Calculated properties

When MgZn₂SSe₂ (space group I-4m2, No. 119) is calculated with WC, the calculated band gap E_g is 1.80 eV.

We ran r²SCAN on Cs₂RbKRu₂O₈ (space group P-3m1, No. 164) and found that its maximum on-site magnetic moment is 0.79 μB, its J_s is 0.00 T and its energetic preference for ferromagnetism over the lowest-lying alternative ordering is -1 meV per magnetic atom.

We ran r²SCAN+rVV10 on Mg₃SbAs (space group R-3, No. 148) and found that its E_form is -0.57 eV/atom.

When filled skutterudite YFe₄P₁₂ is calculated with r²SCAN, the elastic shear modulus is 127 GPa and the elastic modulus is 303 GPa.

We ran GGA-PBEsol on Ti₃NbN₄ (space group P4/mmm, No. 123) and found that its lowest ω_opt(Γ) (< 0 if imaginary) is 152.4 1/cm.

We ran r²SCAN on Bi₂O₂(BO₃) (space group Cmc2₁, No. 36) and found that its magnetic moment is 0.00 μ_B/atom.

Experiment gives unstrained V (bcc, Im-3m) an electron–phonon coupling constant of 0.6. When body-centered cubic vanadium (+1.5% uniaxial strain along [001]) is calculated with GGA-PBEsol (remark: doubtful), the dimensionless electron–phonon coupling λ_el-ph is 1.588.

When Pd₃S (space group Cmcm, No. 63) is calculated with r²SCAN+rVV10, the calculated band gap E_g is 0.00 eV.